r2SCAN+rVV10 predicts that cubic BaF2(111) on top of cubic Mg2Si(111) has a W_sep of 1.18 J/m², a shortest nearest-neighbor distance across the interface of 1.97 Å and an interface dipole (ID) of -1.77 eV.
r2SCAN+rVV10 predicts that orthorhombic Rb2PtS2(001) on top of tetragonal CuAlS2(110) has a W_sep of 0.327 J/m², a shortest nearest-neighbor distance across the interface of 3.25 Å and an interface dipole (ID) of -2.18 eV.
r2SCAN+rVV10 gives cubic GaP(110) on top of tetragonal CuAlS2(110), lattice match 3 a W_sep of 0.56 J/m², a distance between the closest film and substrate atoms of 2.19 Å and an interfacial dipole step Δ_dip of -0.11 eV.
r2SCAN+rVV10 gives cubic GaSb(110) on top of tetragonal Cu2CdSnTe4(001), lattice match 2 a W_sep of 0.321 J/m², a shortest nearest-neighbor distance across the interface of 2.61 Å and an interface dipole (ID) of -0.508 eV.
r2SCAN+rVV10 gives Fm-3m NaBr(100) on F-43m GaSb(110) a W_sep of 0.228 J/m², a shortest nearest-neighbor distance across the interface of 2.93 Å and an interface dipole (ID) of -0.897 eV.
r2SCAN+rVV10 gives orthorhombic YGe(001) on top of hexagonal SrPd5(10-10) a W_sep of 3.64 J/m², a shortest nearest-neighbor distance across the interface of 2.36 Å and a work function difference (YGe minus SrPd5) of -1.96 eV.
r2SCAN+rVV10 predicts that Imma Zn2SnO4(001) [spinel (100)] on Cmm2 V2MoO8(010) has a W_sep of 0.961 J/m², a shortest nearest-neighbor distance across the interface of 1.74 Å and an interface dipole (ID) of -1.47 eV.
r2SCAN+rVV10 gives P4/nmm NdOCl(001) on I-42d MgGeP2(001) a W_sep of 0.542 J/m², a shortest nearest-neighbor distance across the interface of 2.57 Å and an interface dipole (ID) of -0.248 eV.
r2SCAN+rVV10 predicts that P42/mnm Ti2N(210) on Fm-3m ThP(100) has a W_sep of 2.36 J/m², a shortest nearest-neighbor distance across the interface of 2.50 Å and a work function difference (Ti2N minus ThP) of 1.11 eV.
r2SCAN+rVV10 gives hexagonal PtSn(10-10) on top of tetragonal BaS3(100) (remark: this method failed a lab check: work of separation) a W_sep of 0.597 J/m².
r2SCAN+rVV10 predicts that tetragonal In(110) on top of monoclinic TaS3(10-2) has a W_sep of 0.588 J/m², a shortest nearest-neighbor distance across the interface of 2.70 Å and a work function difference (In minus TaS3) of -0.610 eV.
r2SCAN+rVV10 gives tetragonal Pb2ZrTiO6(100) [perovskite (110)] on top of cubic LiZnN(110) a W_sep of 2.08 J/m², a shortest nearest-neighbor distance across the interface of 1.84 Å and an interface dipole (ID) of 0.533 eV.
r2SCAN+rVV10 predicts that hexagonal Ti3Se4(10-10) on top of orthorhombic Sr2PdO3(001) (remark: this method failed a lab check: work of separation) has a W_sep of 1.64 J/m².
r2SCAN+rVV10 gives Fm-3m CaF2(111) on P63mc PbI2(0001) [4H polytype] a W_sep of 0.178 J/m², a shortest nearest-neighbor distance across the interface of 3.20 Å and an interface dipole (ID) of -0.0421 eV.
r2SCAN+rVV10 predicts that Fm-3m Yb(110) on F-43m ZnS(110) (remark: this method failed a lab check: work of separation) has a W_sep of 2.02 J/m².
r2SCAN+rVV10 gives the Ag(111)/MoB2(01−12) (rhombohedral MoB2 type) interface a W_sep of 2.32 J/m², a work of adhesion (capped at twice the metal surface energy) of 2.32 J/m², a contact angle θ of 29 degrees and an interfacial separation of 1.95 Å.
r2SCAN+rVV10 gives the Ag(111)/MoB(112) (α-MoB type) interface a W_sep of 2.48 J/m², a work of adhesion (capped at twice the metal surface energy) of 2.48 J/m², a contact angle θ of 0 degrees and an interfacial separation of 2.02 Å.
r2SCAN+rVV10 gives I4/mcm CuAl2(101) on Pna21 ZnCl2(100) (remark: this method failed a lab check: work of separation) a W_sep of 0.885 J/m².
r2SCAN+rVV10 predicts that trigonal HfTe2(0001) on top of cubic LaRu2(111) has a W_sep of 1.31 J/m², a shortest nearest-neighbor distance across the interface of 2.67 Å and a work function difference (HfTe2 minus LaRu2) of 2.17 eV.
r2SCAN+rVV10 predicts that monoclinic TaSb2(001) on top of cubic In2O3(110) (remark: this method failed a lab check: work of separation) has a W_sep of 2.70 J/m².
r2SCAN+rVV10 predicts that tetragonal In(101) on top of orthorhombic TaIrTe4(001) has a W_sep of 0.47 J/m², a shortest nearest-neighbor distance across the interface of 3.13 Å and a work function difference (In minus TaIrTe4) of -0.58 eV.
r2SCAN+rVV10 gives monoclinic Ta2O5(100) on top of rhombohedral AgScO2(0001) a W_sep of 0.78 J/m², a shortest nearest-neighbor distance across the interface of 2.16 Å and an interface dipole (ID) of 0.36 eV.
r2SCAN+rVV10 gives rhombohedral Sb(0001) on top of cubic Ag(111) a W_sep of 1.03 J/m², a shortest nearest-neighbor distance across the interface of 2.70 Å and a work function difference (Sb minus Ag) of -0.251 eV.
r2SCAN+rVV10 gives P4/mmm TaRu(110) on Fdd2 PtF4(110) (remark: this method failed a lab check: work of separation) a W_sep of 5.05 J/m².
r2SCAN+rVV10 predicts that cubic TiIr3(111) on top of cubic ScB12(111) has a W_sep of 6.07 J/m², a shortest nearest-neighbor distance across the interface of 2.18 Å and a work function difference (TiIr3 minus ScB12) of 0.05 eV.
r2SCAN+rVV10 gives Pm-3m NbO(100) on P42/mnm IrO2(100) a W_sep of 4.85 J/m², a shortest nearest-neighbor distance across the interface of 1.93 Å and a work function difference (NbO minus IrO2) of -3.16 eV.
r2SCAN+rVV10 gives orthorhombic Y4C5(110) on top of cubic Si(111) (remark: this method failed a lab check: work of separation) a W_sep of 2.57 J/m².
r2SCAN+rVV10 predicts that hexagonal Tc(10-10) on top of monoclinic LiTa3O8(010) (remark: this method failed a lab check: work of separation) has a W_sep of 1.96 J/m².
r2SCAN+rVV10 predicts that orthorhombic Ag3PS4(110) on top of rhombohedral RbLuSe2(10-11) has a W_sep of 0.40 J/m², a shortest nearest-neighbor distance across the interface of 2.57 Å and an interface dipole (ID) of 0.85 eV.
r2SCAN+rVV10 predicts that tetragonal WSi2(101) on top of rhombohedral PtCoO2(01-12) has a W_sep of 2.39 J/m², a shortest nearest-neighbor distance across the interface of 1.71 Å and a work function difference (WSi2 minus PtCoO2) of 0.06 eV.
r2SCAN+rVV10 predicts that orthorhombic SrSn(001) on top of cubic Na2Se(110) (remark: this method failed a lab check: work of separation) has a W_sep of 0.64 J/m².
r2SCAN+rVV10 predicts that double-layer ScPS4 (remark: this method failed a lab check: work of separation) has a work of separation W_sep of 0.231 J/m².